Simulation summary

formula & symmetry & theory & remark & result \\
\hline
Ti2Ni & I4/mcm & HSE06 hybrid DFT & - & cell volume V 175.4 Å³; number of atoms in the cell 12; volume per atom 14.62 Å³ \\
ZnGa$_{2}$GeN$_{4}$ & I-42m & r2SCAN meta-GGA & - & cell volume V (16 atoms) 181.4 Å³ \\
Ni$_{7}$Si$_{4}$ & P-6m2 & DFT-LDA & - & cell volume V (Z = 1) 119.1 Å³ \\
MnRuPdAl & F-43m & PET-OMat-S (machine-learned potential) & not the ground state & cell volume V 223.7 Å³; number of atoms in the cell 16 \\
Co$_{4}$Pt$_{2}$Ni$_{2}$Al$_{3}$Si & Fmm2 & r2SCAN meta-GGA & doubtful: the cell isn't fully relaxed & cell volume V (48 atoms) 668.0 Å³ \\
L10 NiZn & P4/mmm & DFT (PBE) & - & cell volume V (Z = 1) 24.09 Å³ \\
TaCoAs & Pnma & DFT (PBE) & - & cell volume V 168.2 Å³; number of formula units Z 4; volume per atom 14.02 Å³ \\
ilmenite CdSnO$_{3}$ & - & DFT-LDA & - & cell volume V (hexagonal axes) 379.0 Å³; number of atoms in the cell 30 \\